Computed values

* Hf3Mo3CN5 (space group No. 156): GGA-PBE unit cell volume 132.6 Å³, number of formula units Z 1
* HfTiO4 (hafnium titanate) (space group No. 7): GGA-PBEsol unit cell volume 126.4 Å³, number of atoms in the cell 12
* Co3Ni3Sn4S4 (space group Cm): DFT-LDA unit cell volume (Z = 2) 419.4 Å³
* Ga2Al2PAs3 (space group Pmm2): PET-MAD-S 1.6 (machine-learned potential) unit cell volume 177.9 Å³, number of atoms in the cell 8
* Zn2TeS (space group No. 115): Stillinger-Weber (force field) unit cell volume 96.91 Å³, number of formula units Z 1, volume per atom 24.23 Å³
* Ti2Ir (space group No. 227): GGA-PBEsol unit cell volume (96 atoms) 1537 Å³, volume per atom 16.01 Å³
* wurtzite InP (space group P63mc): Vashishta (force field) unit cell volume (Z = 2) 103.4 Å³
* YAgOS (space group R-3m): HSE unit cell volume (hexagonal axes, 24 atoms) 417.1 Å³
* NbCd3 (space group No. 221): PET-OMat-S (machine-learned potential) unit cell volume (Z = 1) 80.37 Å³, volume per atom 20.09 Å³
* W2CoAg (space group No. 25): EAM (force field) unit cell volume (4 atoms) 63.89 Å³
* ZrSc3Ru4 (space group No. 229): PET-OMAD-S (machine-learned potential) unit cell volume (16 atoms) 256.5 Å³
* HfWSn (space group No. 139): PET-MAD-S 1.6 (machine-learned potential) unit cell volume (Z = 4) 239.6 Å³
* Cs2KIn4B4N4 (space group No. 187): r2SCAN+rVV10 unit cell volume 344.8 Å³, number of atoms in the cell 15, volume per atom 22.99 Å³
* K2SrSnS4 (space group No. 121): r²SCAN unit cell volume 433.7 Å³, number of atoms in the cell 16, volume per atom 27.10 Å³
* α-NaFeO2-type potassium bismuth sulfide: r2SCAN+rVV10 unit cell volume (hexagonal axes) 321.5 Å³, number of formula units Z 3, volume per atom 26.79 Å³
* Lu4PAsBiSb (space group P2/m): GGA-PBEsol unit cell volume (Z = 1) 193.8 Å³
* SrZnO (space group No. 129): r²SCAN unit cell volume 1279 Å³, number of atoms in the cell 78
* HfZrO4 (HZO) (space group No. 115): GGA-PBE unit cell volume 68.63 Å³, number of atoms in the cell 6
* SbSBr (antimony sulfobromide) (space group No. 62): optB88-vdW unit cell volume (12 atoms) 328.2 Å³
* Ac2Te3O12 (space group No. 14): HSE unit cell volume (68 atoms) 1010 Å³
* Cs2Au2Br3Cl3 (space group No. 42): PBE+D3(BJ) unit cell volume 1293 Å³, number of formula units Z 4
* AgMg2AlS4 (space group No. 121): GGA-PBEsol unit cell volume 345.8 Å³, number of formula units Z 2, volume per atom 21.61 Å³
* SnC (tin carbide) (space group No. 160): GGA-PBEsol unit cell volume (hexagonal axes, 42 atoms) 669.2 Å³, volume per atom 15.93 Å³
* Ca3Au4Bi (space group R-3m): r²SCAN unit cell volume (hexagonal axes) 565.0 Å³, number of atoms in the cell 24, volume per atom 23.54 Å³
* Rb2AgNiF6 (space group No. 225): r²SCAN unit cell volume 594.9 Å³, number of atoms in the cell 40
* TiNbSi3C5 (space group No. 156): r²SCAN unit cell volume (Z = 1) 116.9 Å³
* Lu2NiZn (space group No. 38): r²SCAN unit cell volume 158.9 Å³, number of formula units Z 2
* tetragonal potassium borohydride: PET-MAD (a learned potential that was trained on r2SCAN), at its own relaxed structure and not DFT's unit cell volume (12 atoms) 142.2 Å³
* Cs2KIrO6 (space group Fm-3m): GGA-PBEsol unit cell volume (40 atoms) 713.1 Å³
* Na2HgCdBr6 (space group No. 146): r2SCAN+rVV10 unit cell volume (hexagonal axes) 855.6 Å³, number of formula units Z 3
* MgCuP (space group No. 62): GGA-PBE unit cell volume (Z = 4) 179.7 Å³
* Ga5PAs2Sb2 (space group No. 160): PET-OMat-S (machine-learned potential) unit cell volume (hexagonal axes) 768.8 Å³, number of atoms in the cell 30